formula & method & volume of the conventional unit cell (Z = 1) [Å³] \\
\hline
L12 Ni$_3$Al & vdW-DF2 & 48.24 \\